Calculated properties

Zr5RuSb2 (I4/mcm) / r2SCAN / unit cell volume 694.7 Å³ / number of formula units Z 4
InAl2GeO6 (R-3, no. 148) / r²SCAN+U / conventional cell volume (hexagonal axes, Z = 6) 697.2 Å³